Experimental results

As (trigonal, R-3m, hexagonal axes, 6 atoms per cell) | experimental | unit cell volume 129 Å³
Tl2Ba2Ca3Cu4O12 (2234, body-centered tetragonal, I4/mmm, Z = 2) | experimental | unit cell volume 622 Å³